compound; symmetry; case; functional; result
Co2TaWTe2; R3m; -; r2SCAN+rVV10; cell volume per atom 20.9 Å³ per atom
Cs₃Cu₃P₂; R-3m; temperature: 300; Boltzmann equation in PET-MAD, on a structure that the potential relaxed and DFT didn't; "direction-averaged lattice thermal conductivity at room temperature from the phonon BTE with a machine-learning interatomic potential 1.11 W/mK; κph at room temperature along the most thermally conductive direction, from the BTE using a machine learning potential (MLP) 1.13 W/mK; MLIP-BTE phonon thermal conductivity at room temperature, minimised over all directions 1.07 W/mK; MLIP-based Boltzmann-transport lattice thermal conductivity anisotropy (highest/lowest direction) at room temperature 1.06; average isotopically pure lattice thermal conductivity at room temperature (BTE, machine-learning potential) 1.11 W/mK; average phonon linewidth-to-frequency ratio at room temperature from the Boltzmann transport equation with a machine-learned interatomic potential 3.1 %"
MnFeO₃; P-1; -; r2SCAN+U; magnetization M 0.20 μB/atom
Rh4CuAl3; I4/mmm; -; DFT (r2SCAN); magnetization M 0.00 μB/atom